First-principles data

compound  space group  functional  excess enthalpy over a mechanical mixture of F4̄3m HgS and F4̄3m CdS [meV/atom]
Cd3HgS4  P-43m  PBE  2.573